Calculated properties

1. Pb3TeSe2 in P-3m1, (10-12) surface: r²SCAN+rVV10 (remark: about 0.5 eV less on a face of like energy) surface semilocal electron affinity 3.87 eV, surface semilocal ionisation energy 4.61 eV
2. GaTl5S4(0 0 1) in No. 59: r²SCAN+rVV10 surface semilocal electron affinity 3.79 eV, surface semilocal ionisation energy 4.90 eV
3. Cs3Te2S in P-62m, (11-20) surface: r²SCAN+rVV10 (remark: about 0.7 eV more on a face of like energy) surface semilocal electron affinity 1.96 eV, surface semilocal ionisation energy 2.82 eV
4. AlGa2AsTe3(0 0 1) in No. 8: r²SCAN+rVV10 (remark: from the mean of two faces 0.5 eV apart) surface semilocal electron affinity 4.38 eV, surface semilocal ionisation energy 4.85 eV